{"formula": "CaCo2Si2", "sg": "I4/mmm", "xc": "DFT (r2SCAN)", "phonon-limited resistivity along the most conductive direction at 300 K [micro-ohm cm]": 8.40}
{"formula": "Mg₂Pd₇Hg₃", "sg": "I4/mmm", "xc": "DFT (r2SCAN)", "phonon-limited resistivity along the most conductive direction at 300 K [micro-ohm cm]": 9.96}
{"formula": "Sc₆S₅", "sg": "C2/m", "xc": "DFT (r2SCAN)", "phonon-limited resistivity along the most conductive direction at 300 K [micro-ohm cm]": 61.50}
{"formula": "Zr2MoSi2", "sg": "P4/mbm", "xc": "DFT (r2SCAN)", "phonon-limited resistivity along the most conductive direction at 300 K [micro-ohm cm]": 41.42}